DFT results

When orthorhombic NbPt$_{2}$ in Immm, no. 71 (+2% strain applied along the [010] axis) is calculated with HISS (remark: without LO-TO splitting), the highest Γ-point phonon frequency is 201 cm⁻¹.
When orthorhombic In$_{2}$Sn$_{4}$Bi in Cmmm, no. 65 is calculated with r²SCAN, the width of the hyperbolic region is 0.00 eV and the average interband ε₂ between 800 and 2500 nm is 87.
When p-type carriers in rhombohedral ordered Mg$_{0.75}$Zn$_{0.25}$O in R$\bar{3}$m, no. 166 is calculated with HSE06 + spin-orbit coupling, the Seebeck coefficient (1e+18 cm⁻³ doping, 600 K) is 778 μV/K, the Seebeck coefficient (1e+19 cm⁻³ doping, 600 K) is 580 μV/K, the Seebeck coefficient (1e+20 cm⁻³ doping, 600 K) is 382 μV/K and the Seebeck coefficient (1e+21 cm⁻³ doping, 600 K) is 195 μV/K.
When L12 ZrPt3 in Pm-3m (-0.75% biaxial strain in the (001) plane) is calculated with HSE, the minimum optical phonon frequency ω$_{min}$ at the Γ point (imaginary modes negative) is 113.4 cm⁻¹.
When hexagonal Zr$_{4}$GaSnC$_{2}$ in P$\bar{6}$m2, no. 187 is calculated with r²SCAN, the computed band gap with SOC is 0.00 eV.
We ran rVV10 on tetragonal Cs$_{2}$AgI in P4/mmm, no. 123 (remark: doubtful: it includes the strain energy of another functional's geometry) and found that its ΔH$_{f}$ is -0.93 eV atom⁻¹.
We ran r²SCAN+rVV10 shifted to the HSE06 gap on IOCl in P21/c and found that its computed absorption onset relative to the band gap is 0.37 eV, its optical absorption edge at 10 μm⁻¹ (direct transitions only) is 3.28 eV, its absorption coefficient at 589 nm from direct transitions is 0.00 per μm and its ideal solar cell efficiency η (thickness L = 0.5 μm, direct absorption) is 5.2 %.
When tetragonal ordered AlP$_{0.8}$Sb$_{0.2}$ in I$\bar{4}$, no. 82 (-4.5% (001) biaxial strain) is calculated with HSE, the computed smallest valence-to-conduction band gap at the same k-point is 1.854 eV.
When Mn2Fe7 in P-3m1 is calculated with r²SCAN, the crystallographic density D$_{x}$ is 7.39 g cm⁻³.
When orthorhombic SrLaCuGe$_{3}$ in Fmmm, no. 69 is calculated with r²SCAN, the shear modulus is 49.4 GPa, the Young's modulus is 120 GPa, the ν is 0.21, the crystallographic density D$_{x}$ is 6.08 g cm⁻³, the bulk modulus (K) is 68.8 GPa and the universal anisotropy index A^U is 0.10.
We ran r²SCAN+rVV10 with HSE06 band edges on sodium oxide (111) on calcium magnesium nitride (0001) and found that its valence band offset of the film with respect to the substrate is -2.64 eV and its conduction band offset of the film with respect to the substrate is -2.36 eV.
We ran r²SCAN + spin-orbit coupling on p-type carriers in orthorhombic Sr$_{4}$RhTaO$_{8}$ in Cmmm, no. 65 and found that its Seebeck coefficient (1e+18 cm⁻³ doping, 900 K) is 784 μV/K, its Seebeck coefficient (1e+19 cm⁻³ doping, 900 K) is 586 μV/K, its Seebeck coefficient (1e+20 cm⁻³ doping, 900 K) is 388 μV/K and its Seebeck coefficient (1e+21 cm⁻³ doping, 900 K) is 193 μV/K.
We ran r²SCAN+rVV10 on a (110)-oriented triclinic C$_{20}$H$_{32}$CdN$_{4}$O$_{6}$S$_{2}$ surface in P$\bar{1}$, no. 2 (top layer OH$_{2}$, then OH$_{2}$ and CH) and found that its surface energy σ is 0.18 J m-2.
When Ba3Ac2PuN6 in C2/m is calculated with r²SCAN, the energy above the hull (EAH) is 34 meV/atom, the energy of cohesion is 4.77 eV atom⁻¹, the crystallographic density D$_{x}$ is 8.20 g cm⁻³ and the ΔH$_{f}$ (incl. SOC) is -1.046 eV atom⁻¹.
We ran SevenNet-l3i5+D3(BJ) (machine-learned potential) on monoclinic TlCl$_{2}$Br in Cm, no. 8 (at a pressure of 3 GPa) and found that its minimum optical phonon frequency ω$_{min}$ at the Γ point (imaginary modes negative) is 32.01 cm⁻¹.
When triclinic C$_{10}$H$_{24}$Cu$_{2}$N$_{4}$O$_{8}$ in P$\bar{1}$, no. 2 is calculated with rev-vdW-DF2+U (remark: not the ground state; doubtful), the CBM effective mass is 5.09 mₑ.
We ran r²SCAN on cubic HgIn$_{2}$S$_{4}$ in Fd$\bar{3}$m, no. 227 and found that its computed energy band gap is 0.93 eV. Experiment gives it a band gap of 2.0 eV (spinel, 300 K, direct, optical).
When orthorhombic NaTiVS$_{3}$ in Cmcm, no. 63 is calculated with r²SCAN, the volume is 18.6 A^3/atom.
When orthorhombic Zr$_{3}$Co$_{2}$Ga$_{3}$ in Cmcm, no. 63 is calculated with r²SCAN, the EFG tensor eigenvalue V$_{zz}$ for Co is 4.47 ×10²¹ V/m², the EFG asymmetry parameter η at the Co site is 0.18, the magnitude of the Co quadrupole coupling constant is 45.3 MHz and the highest Co NQR frequency is 9.68 MHz.
When monoclinic CsCoCrCl$_{6}$ in C2, no. 5 is calculated with HSE, the magnitude of the largest Cr magnetic moment within atomic spheres is 2.77 μ_B and the magnitude of the largest Co magnetic moment within atomic spheres is 2.68 μ_B.
We ran r²SCAN on Ba2SrIn2 in C2/m and found that its λ at the reflectance dip is 460 nm and its minimum reflectance of the dip is 43 %.
When Zn$_{\mathrm{Sc}}$ in MgSc$_{2}$Se$_{4}$ spinel (Δμ at the growth limit of lowest defect ΔH$_{f}$) is calculated with r²SCAN with HSE06 band edges (remark: further charges may be stable), the defect formation energy at the valence band maximum (q = 0) is 1.64 eV and the defect formation energy at the valence band maximum (q = -1) is 2.03 eV.
When triclinic C$_{16}$H$_{12}$F$_{3}$NO$_{3}$ in P$\bar{1}$, no. 2 is calculated with r²SCAN+rVV10, the C 2p PDOS per atom integrated over occupied states is 2.6, the occupied C 2p band center relative to the valence band maximum is -5.00 eV, the H 1s PDOS per atom integrated over occupied states is 0.7, the occupied H 1s band center relative to the valence band maximum is -5.91 eV, the O 2p PDOS per atom integrated over occupied states is 4.7 and the occupied O 2p band center relative to the valence band maximum is -2.88 eV.
When mobile electrons in monoclinic InGa$_{2}$As$_{3}$ in Cc, no. 9 is calculated with HSE06 + spin-orbit coupling, the maximum power factor divided by relaxation time at 300 K is 0.88 ×10¹⁰ W/(m K² s), the maximum power factor divided by relaxation time at 600 K is 2.9 ×10¹⁰ W/(m K² s) and the maximum power factor divided by relaxation time at 900 K is 11 ×10¹⁰ W/(m K² s).